| Formula | Space group | Case | Functional | Remark | Result |
|---|---|---|---|---|---|
| Ni₃Pt₃Ge₄ | #38 | - | TM | - | density of states within about 0.4 eV of the Fermi level 0.415 states/eV per atom |
| TiN | P-6m2 | - | LDA | - | density of states within about 0.4 eV of the Fermi level 0.790 states/eV per atom; spin polarisation near the Fermi level 3.98 %; largest spin moment on one atom 0.122 μB |
| Nb₆ON₅ | #139 | - | PBEsol | - | density of states within about 0.4 eV of the Fermi level 0.597 states/eV per atom; highest zone-centre vibration of the computed cell 666.0 cm⁻¹ |
| SnCuNb₂ | #123 | - | r²SCAN | - | density of states within about 0.4 eV of the Fermi level 0.442 states/eV per atom |
| Nb2Mn3Rh | P63/mmc | - | GAM | - | density of states within about 0.4 eV of the Fermi level 1.161 states/eV per atom |
| Fe6Co2Pt3Ni | Amm2 | - | WC | - | density of states within about 0.4 eV of the Fermi level 0.958 states/eV per atom; spin polarisation near the Fermi level -37.17 %; largest spin moment on one atom 2.769 μB |
| Co₂Nb | #194 | ε_biax = +1.6% in the (0001) plane | HISS | doubtful: the cells may be in different spin or electronic states, so their differences needn't come from the stated change | density of states within about 0.4 eV of the Fermi level 0.373 states/eV per atom; spin polarisation near the Fermi level 13.76 %; largest spin moment on one atom 2.152 μB |
| Co₆Hf₃B₃Si₂Ge | #42 | ε_biax = -0.75% in the (001) plane | MVS | - | density of states within about 0.4 eV of the Fermi level 0.520 states/eV per atom |
| TaPd2Cu | Fmmm | - | r²SCAN | - | density of states within about 0.4 eV of the Fermi level 0.517 states/eV per atom |
| W₄SnS₃Se₇ | #156 | at the lattice parameters of SnPt₄S₃Se₇ | rVV10 | - | density of states within about 0.4 eV of the Fermi level 0.743 states/eV per atom |
| AlBNAs | #156 | at the lattice parameters of AlBNP | optB88-vdW | - | density of states within about 0.4 eV of the Fermi level 0.198 states/eV per atom |
| WMoNbSe₆ | #8 | - | vdW-DF2 | - | density of states within about 0.4 eV of the Fermi level 0.413 states/eV per atom |